DFT results

Compound, Functional, Remark, Metal–substrate distance [Å]
TiN(001)/MgSiN2(100), r2SCAN+rVV10, -, 2.14
Mo(110)/YAlO3(001), r2SCAN+rVV10, -, 1.61
Cr(110)/corundum-type Ga2O3(0001), r2SCAN+rVV10, -, 1.90
Rh(001)/β-gallia-type Al2O3(100), r2SCAN+rVV10, -, 2.30
Cu(001)/Y2O3(110), r2SCAN+rVV10, -, 2.09
NiAl(110)/rock salt-type TaN(110), r2SCAN+rVV10, -, 2.12
Pb(001)/AlN(10−10), r2SCAN+rVV10, -, 2.47
Ag(001)/rutile-type SiO2(110), r2SCAN+rVV10, -, 2.15
CuPd(110)/ZrSiO4(100), r2SCAN+rVV10, -, 1.83
W(110)/bixbyite-type In2O3(110), r2SCAN+rVV10, the interface didn't stay intact, 1.31
CuPd(110)/Sr-terminated SrHfO3(101), r2SCAN+rVV10, -, 2.42
Au(111)/CaMoO4(001), r2SCAN+rVV10, -, 2.59